tetragonal ThNF [P4/nmm] by an optimally tuned hybrid (PBE-based) => tuned short-range Hartree–Fock exchange fraction 17.8 %, position variance ⟨r²⟩ − ⟨r⟩² of the tuning Wannier function 3.43 Å²
tetragonal Ca3PbSe4 [I4/mmm] by an optimally tuned hybrid (PBE-based) => tuned short-range Hartree–Fock exchange fraction 30.4 %, position variance ⟨r²⟩ − ⟨r⟩² of the tuning Wannier function 5.39 Å²
trigonal Rb7Au3W2O8 [P-3m1] by an optimally tuned hybrid (PBE-based) => tuned short-range Hartree–Fock exchange fraction 47.9 %, position variance ⟨r²⟩ − ⟨r⟩² of the tuning Wannier function 3.99 Å²
KOsO4Cl [F-43m] by an optimally tuned hybrid (PBE-based) => tuned short-range Hartree–Fock exchange fraction 45.6 %, position variance ⟨r²⟩ − ⟨r⟩² of the tuning Wannier function 2.60 Å²
trigonal PbAs2O6 [P-31m] by an optimally tuned hybrid (PBE-based) => tuned short-range Hartree–Fock exchange fraction 25.7 %, position variance ⟨r²⟩ − ⟨r⟩² of the tuning Wannier function 0.98 Å²
monoclinic RbKTeSe2 [Cm] by an optimally tuned hybrid (PBE-based) => tuned short-range Hartree–Fock exchange fraction 30.8 %, position variance ⟨r²⟩ − ⟨r⟩² of the tuning Wannier function 2.31 Å²
cubic perovskite BaSnO3 by an optimally tuned hybrid (PBE-based) => tuned short-range Hartree–Fock exchange fraction 24.8 %, position variance ⟨r²⟩ − ⟨r⟩² of the tuning Wannier function 1.61 Å²
alpha-CdSO4 by an optimally tuned hybrid (PBE-based) => tuned short-range Hartree–Fock exchange fraction 33.1 %, position variance ⟨r²⟩ − ⟨r⟩² of the tuning Wannier function 0.86 Å²
orthorhombic CsSrBr2Cl [Cmcm] by an optimally tuned hybrid (PBE-based) => tuned short-range Hartree–Fock exchange fraction 51.4 %, position variance ⟨r²⟩ − ⟨r⟩² of the tuning Wannier function 1.98 Å²
monoclinic NbSe2Br2 [C2/m] by an optimally tuned hybrid (PBE-based) => tuned short-range Hartree–Fock exchange fraction 8.8 %, position variance ⟨r²⟩ − ⟨r⟩² of the tuning Wannier function 3.41 Å²
triclinic Rb2Li2SiO4 [P-1] by an optimally tuned hybrid (PBE-based) => tuned short-range Hartree–Fock exchange fraction 32.9 %, position variance ⟨r²⟩ − ⟨r⟩² of the tuning Wannier function 1.23 Å²
CsSb3Te2 [Cm] by an optimally tuned hybrid (PBE-based) => tuned short-range Hartree–Fock exchange fraction 21.5 %, position variance ⟨r²⟩ − ⟨r⟩² of the tuning Wannier function 5.06 Å²
catangasite (Ca3Ga3TaSi2O14) by an optimally tuned hybrid (PBE-based) => tuned short-range Hartree–Fock exchange fraction 34.4 %, position variance ⟨r²⟩ − ⟨r⟩² of the tuning Wannier function 0.97 Å²
mullite-type Bi2Al4O9 by an optimally tuned hybrid (PBE-based) => tuned short-range Hartree–Fock exchange fraction 33.2 %, position variance ⟨r²⟩ − ⟨r⟩² of the tuning Wannier function 1.06 Å²
trigonal BiAlCl6 [P-31c] by an optimally tuned hybrid (PBE-based) => tuned short-range Hartree–Fock exchange fraction 40.7 %, position variance ⟨r²⟩ − ⟨r⟩² of the tuning Wannier function 1.38 Å²
HgTe2O5 [P21] by an optimally tuned hybrid (PBE-based) => tuned short-range Hartree–Fock exchange fraction 22.8 %, position variance ⟨r²⟩ − ⟨r⟩² of the tuning Wannier function 1.01 Å²
monoclinic Cs2Al2O3(O2) [C2/m] by an optimally tuned hybrid (PBE-based) => tuned short-range Hartree–Fock exchange fraction 38.6 %, position variance ⟨r²⟩ − ⟨r⟩² of the tuning Wannier function 2.03 Å²
trigonal Al2HfS4 [P-3m1] by an optimally tuned hybrid (PBE-based) => tuned short-range Hartree–Fock exchange fraction 33.5 %, position variance ⟨r²⟩ − ⟨r⟩² of the tuning Wannier function 2.18 Å²
orthorhombic Sr3Au2O6 [Pmmm] by an optimally tuned hybrid (PBE-based) => tuned short-range Hartree–Fock exchange fraction 22.6 %, position variance ⟨r²⟩ − ⟨r⟩² of the tuning Wannier function 1.16 Å²